First-principles data

Crystal  Space group  System  Theory  Result
Zn₉Pd₂La₃  Immm, No. 71  -  DFT-r2SCAN  real part ε1 of the complex permittivity for 633 nm light -8.6; Im(ε) at 633 nm 17
In₃PtMg₃  P6₃/mmc, No. 194  -  DFT-r2SCAN  avg. Bader vol. (Mg) 6.9 Å^3; avg. Bader vol. (Pt) 40.7 Å^3; avg. Bader vol. (In) 28.8 Å^3
Sc2PdZn  P4/mmm  -  DFT-r2SCAN  scandium 3d density of states at the Fermi energy per eV per scandium atom 0.79; palladium 4d density of states at the Fermi energy per eV per palladium atom 0.17; zinc 3d density of states at the Fermi energy per eV per zinc atom 0.016
SrIr2GaSi  P4/nmm  (001) surface, ending in Si over 2 Ir and, on the other side, ending in Sr over Ir  DFT-r2SCAN  mean E_surf 1.35 J m-2; average of the principal surface stresses (mean of both faces, tension positive) 1.5 N/m